Crystal  Space group  Method  Result
Zn₃CuPt  No. 15  r²SCAN  electric field gradient (EFG) Vzz at copper nuclei 3.21 ×10²¹ V/m²; Cu quadrupolar asymmetry parameter ηQ 0.69; magnitude of e²qQ/h at the Cu site 17.1 MHz; highest nuclear quadrupole resonance frequency of copper 9.18 MHz
IrCoCr₂  No. 139  r²SCAN  electric field gradient (EFG) Vzz at chromium nuclei -1.69 ×10²¹ V/m²; Cr quadrupolar asymmetry parameter ηQ 0.26; magnitude of e²qQ/h at the Cr site 6.12 MHz; highest nuclear quadrupole resonance frequency of chromium 3.09 MHz; electric field gradient (EFG) Vzz at cobalt nuclei -4.22 ×10²¹ V/m²; Co quadrupolar asymmetry parameter ηQ 0.63
Ag₂CuCa₃  No. 62  r²SCAN  electric field gradient (EFG) Vzz at copper nuclei 3.96 ×10²¹ V/m²; Cu quadrupolar asymmetry parameter ηQ 0.13; magnitude of e²qQ/h at the Cu site 21.1 MHz; highest nuclear quadrupole resonance frequency of copper 10.6 MHz
Sn₄Ca₄Ba₃  No. 71  r²SCAN  electric field gradient (EFG) Vzz at calcium nuclei -1.18 ×10²¹ V/m²; Ca quadrupolar asymmetry parameter ηQ 0.73; magnitude of e²qQ/h at the Ca site 1.16 MHz; highest nuclear quadrupole resonance frequency of calcium 0.236 MHz
EuPtCd  Pnma  r²SCAN  electric field gradient (EFG) Vzz at europium nuclei 6.28 ×10²¹ V/m²; Eu quadrupolar asymmetry parameter ηQ 0.27; magnitude of e²qQ/h at the Eu site 137 MHz; highest nuclear quadrupole resonance frequency of europium 40.6 MHz; electric field gradient (EFG) Vzz at cadmium nuclei -4.66 ×10²¹ V/m²; Cd quadrupolar asymmetry parameter ηQ 0.23
Sn₄Cu₂SrBa  No. 38  r²SCAN  electric field gradient (EFG) Vzz at barium nuclei -3.73 ×10²¹ V/m²; Ba quadrupolar asymmetry parameter ηQ 0.63; magnitude of e²qQ/h at the Ba site 21.3 MHz; highest nuclear quadrupole resonance frequency of barium 11.3 MHz; electric field gradient (EFG) Vzz at strontium nuclei -1.50 ×10²¹ V/m²; Sr quadrupolar asymmetry parameter ηQ 0.56
C₂₀H₁₆FeN₆O₁₀  No. 2  r2SCAN+rVV10  electric field gradient (EFG) Vzz at iron nuclei 17.9 ×10²¹ V/m²; Fe quadrupolar asymmetry parameter ηQ 0.18
Ba2OF2  P42/mcm  r²SCAN  electric field gradient (EFG) Vzz at barium nuclei 12.9 ×10²¹ V/m²; Ba quadrupolar asymmetry parameter ηQ 0.04; magnitude of e²qQ/h at the Ba site 73.4 MHz; highest nuclear quadrupole resonance frequency of barium 36.7 MHz; electric field gradient (EFG) Vzz at oxygen nuclei 0.45 ×10²¹ V/m²; O quadrupolar asymmetry parameter ηQ 0.00
Cs₂HF  No. 166  r2SCAN+rVV10  electric field gradient (EFG) Vzz at cesium nuclei -0.21 ×10²¹ V/m²; Cs quadrupolar asymmetry parameter ηQ 0.00; magnitude of e²qQ/h at the Cs site 0.017 MHz; highest nuclear quadrupole resonance frequency of cesium 0.004 MHz; electric field gradient (EFG) Vzz at hydrogen nuclei 0.013 ×10²¹ V/m²; H quadrupolar asymmetry parameter ηQ 0.00
MoPd9Cu2  P4/mmm  r²SCAN  electric field gradient (EFG) Vzz at molybdenum nuclei 1.69 ×10²¹ V/m²; Mo quadrupolar asymmetry parameter ηQ 0.00; magnitude of e²qQ/h at the Mo site 0.897 MHz; highest nuclear quadrupole resonance frequency of molybdenum 0.269 MHz; electric field gradient (EFG) Vzz at copper nuclei 0.65 ×10²¹ V/m²; Cu quadrupolar asymmetry parameter ηQ 0.00
GaZnAgF₆  No. 163  r²SCAN  electric field gradient (EFG) Vzz at gallium nuclei 1.10 ×10²¹ V/m²; Ga quadrupolar asymmetry parameter ηQ 0.00; magnitude of e²qQ/h at the Ga site 4.54 MHz; highest nuclear quadrupole resonance frequency of gallium 2.27 MHz; electric field gradient (EFG) Vzz at fluorine nuclei -7.88 ×10²¹ V/m²; F quadrupolar asymmetry parameter ηQ 0.80
Ba4PdAg2  C2/m  r²SCAN  electric field gradient (EFG) Vzz at palladium nuclei -2.47 ×10²¹ V/m²; Pd quadrupolar asymmetry parameter ηQ 0.33; magnitude of e²qQ/h at the Pd site 39.4 MHz; highest nuclear quadrupole resonance frequency of palladium 11.6 MHz; electric field gradient (EFG) Vzz at silver nuclei 6.73 ×10²¹ V/m²; Ag quadrupolar asymmetry parameter ηQ 0.35
SnIn₃Pd₄Ba₂  No. 115  r²SCAN  electric field gradient (EFG) Vzz at barium nuclei 0.62 ×10²¹ V/m²; Ba quadrupolar asymmetry parameter ηQ 0.23; magnitude of e²qQ/h at the Ba site 3.56 MHz; highest nuclear quadrupole resonance frequency of barium 1.80 MHz; electric field gradient (EFG) Vzz at tin nuclei -6.66 ×10²¹ V/m²; Sn quadrupolar asymmetry parameter ηQ 0.00
Zn₂CuK₃F₉  No. 12  r2SCAN+U  electric field gradient (EFG) Vzz at copper nuclei 29.5 ×10²¹ V/m²; Cu quadrupolar asymmetry parameter ηQ 0.02; magnitude of e²qQ/h at the Cu site 157 MHz; highest nuclear quadrupole resonance frequency of copper 78.3 MHz; electric field gradient (EFG) Vzz at zinc nuclei 1.44 ×10²¹ V/m²; Zn quadrupolar asymmetry parameter ηQ 0.08
AlZn₃Hf₂  No. 194  r²SCAN  electric field gradient (EFG) Vzz at hafnium nuclei 0.63 ×10²¹ V/m²; Hf quadrupolar asymmetry parameter ηQ 0.00; magnitude of e²qQ/h at the Hf site 51.7 MHz; highest nuclear quadrupole resonance frequency of hafnium 11.1 MHz; electric field gradient (EFG) Vzz at zinc nuclei 3.56 ×10²¹ V/m²; Zn quadrupolar asymmetry parameter ηQ 0.20
Al₃Y₂  No. 43  r²SCAN  electric field gradient (EFG) Vzz at yttrium nuclei -1.30 ×10²¹ V/m²; Y quadrupolar asymmetry parameter ηQ 0.51
Ca2NiPd3Ga4  P-4m2  r²SCAN  electric field gradient (EFG) Vzz at calcium nuclei 1.12 ×10²¹ V/m²; Ca quadrupolar asymmetry parameter ηQ 0.17; magnitude of e²qQ/h at the Ca site 1.10 MHz; highest nuclear quadrupole resonance frequency of calcium 0.235 MHz; electric field gradient (EFG) Vzz at nickel nuclei -0.81 ×10²¹ V/m²; Ni quadrupolar asymmetry parameter ηQ 0.00
Ga₂PtPd₉  No. 123  r²SCAN  electric field gradient (EFG) Vzz at gallium nuclei -0.48 ×10²¹ V/m²; Ga quadrupolar asymmetry parameter ηQ 0.00; magnitude of e²qQ/h at the Ga site 1.99 MHz; highest nuclear quadrupole resonance frequency of gallium 0.996 MHz
CrPbIO₆  No. 149  r²SCAN  electric field gradient (EFG) Vzz at lead nuclei -12.9 ×10²¹ V/m²; Pb quadrupolar asymmetry parameter ηQ 0.01; electric field gradient (EFG) Vzz at chromium nuclei 1.41 ×10²¹ V/m²; Cr quadrupolar asymmetry parameter ηQ 0.03; magnitude of e²qQ/h at the Cr site 5.10 MHz; highest nuclear quadrupole resonance frequency of chromium 2.55 MHz
Mo₂CrTe₄Se₂  No. 160  r2SCAN+rVV10  electric field gradient (EFG) Vzz at chromium nuclei -2.44 ×10²¹ V/m²; Cr quadrupolar asymmetry parameter ηQ 0.68; magnitude of e²qQ/h at the Cr site 8.83 MHz; highest nuclear quadrupole resonance frequency of chromium 4.75 MHz
GaAg₄Mg₃  No. 139  r²SCAN  electric field gradient (EFG) Vzz at silver nuclei -1.17 ×10²¹ V/m²; Ag quadrupolar asymmetry parameter ηQ 0.84; electric field gradient (EFG) Vzz at gallium nuclei 1.23 ×10²¹ V/m²; Ga quadrupolar asymmetry parameter ηQ 0.00; magnitude of e²qQ/h at the Ga site 5.08 MHz; highest nuclear quadrupole resonance frequency of gallium 2.54 MHz
CdTi₂C MAX phase  -  r²SCAN  electric field gradient (EFG) Vzz at titanium nuclei 3.22 ×10²¹ V/m²; Ti quadrupolar asymmetry parameter ηQ 0.00; magnitude of e²qQ/h at the Ti site 19.2 MHz; highest nuclear quadrupole resonance frequency of titanium 4.12 MHz; electric field gradient (EFG) Vzz at cadmium nuclei -18.9 ×10²¹ V/m²; Cd quadrupolar asymmetry parameter ηQ 0.00
Cr₂Li₃Na₃F₁₂ garnet  -  r2SCAN+U  electric field gradient (EFG) Vzz at sodium nuclei -0.35 ×10²¹ V/m²; Na quadrupolar asymmetry parameter ηQ 0.90; magnitude of e²qQ/h at the Na site 0.874 MHz; highest nuclear quadrupole resonance frequency of sodium 0.492 MHz; electric field gradient (EFG) Vzz at lithium nuclei -0.02 ×10²¹ V/m²; Li quadrupolar asymmetry parameter ηQ 0.00
Zr₃C₂Sb  No. 194  r²SCAN  electric field gradient (EFG) Vzz at carbon nuclei 0.37 ×10²¹ V/m²; C quadrupolar asymmetry parameter ηQ 0.00; electric field gradient (EFG) Vzz at antimony nuclei -23.0 ×10²¹ V/m²; Sb quadrupolar asymmetry parameter ηQ 0.00; magnitude of e²qQ/h at the Sb site 302 MHz; highest nuclear quadrupole resonance frequency of antimony 90.5 MHz
MnCrScC₂  No. 12  r²SCAN  electric field gradient (EFG) Vzz at scandium nuclei 4.68 ×10²¹ V/m²; Sc quadrupolar asymmetry parameter ηQ 0.08; magnitude of e²qQ/h at the Sc site 24.9 MHz; highest nuclear quadrupole resonance frequency of scandium 5.33 MHz; electric field gradient (EFG) Vzz at chromium nuclei -5.25 ×10²¹ V/m²; Cr quadrupolar asymmetry parameter ηQ 0.96
Ag₂Pt₂B  No. 127  r²SCAN  electric field gradient (EFG) Vzz at silver nuclei 9.48 ×10²¹ V/m²; Ag quadrupolar asymmetry parameter ηQ 0.72; electric field gradient (EFG) Vzz at boron nuclei 2.84 ×10²¹ V/m²; B quadrupolar asymmetry parameter ηQ 0.00; magnitude of e²qQ/h at the B site 2.79 MHz; highest nuclear quadrupole resonance frequency of boron 1.39 MHz
NaTiCl2F2  C2/c  r2SCAN+U  electric field gradient (EFG) Vzz at fluorine nuclei 3.30 ×10²¹ V/m²; F quadrupolar asymmetry parameter ηQ 0.67
CaCs₄Cl₆  No. 167  r2SCAN+rVV10  electric field gradient (EFG) Vzz at calcium nuclei -0.034 ×10²¹ V/m²; Ca quadrupolar asymmetry parameter ηQ 0.00; magnitude of e²qQ/h at the Ca site 0.034 MHz; highest nuclear quadrupole resonance frequency of calcium 0.007 MHz; electric field gradient (EFG) Vzz at chlorine nuclei 2.07 ×10²¹ V/m²; Cl quadrupolar asymmetry parameter ηQ 0.48
ReAgCl₆  No. 148  r²SCAN  electric field gradient (EFG) Vzz at silver nuclei -0.88 ×10²¹ V/m²; Ag quadrupolar asymmetry parameter ηQ 0.00; electric field gradient (EFG) Vzz at rhenium nuclei -4.32 ×10²¹ V/m²; Re quadrupolar asymmetry parameter ηQ 0.00; magnitude of e²qQ/h at the Re site 203 MHz; highest nuclear quadrupole resonance frequency of rhenium 60.8 MHz
Nb₂AuS₆  No. 12  r2SCAN+rVV10  electric field gradient (EFG) Vzz at niobium nuclei -5.42 ×10²¹ V/m²; Nb quadrupolar asymmetry parameter ηQ 0.90; magnitude of e²qQ/h at the Nb site 41.9 MHz; highest nuclear quadrupole resonance frequency of niobium 6.51 MHz
In₄As₃Se  No. 121  r2SCAN+rVV10  electric field gradient (EFG) Vzz at indium nuclei 10.4 ×10²¹ V/m²; In quadrupolar asymmetry parameter ηQ 0.04; magnitude of e²qQ/h at the In site 194 MHz; highest nuclear quadrupole resonance frequency of indium 32.4 MHz
BiCl₃  No. 62  r2SCAN+rVV10  electric field gradient (EFG) Vzz at bismuth nuclei -21.4 ×10²¹ V/m²; Bi quadrupolar asymmetry parameter ηQ 0.77; magnitude of e²qQ/h at the Bi site 218 MHz; highest nuclear quadrupole resonance frequency of bismuth 34.6 MHz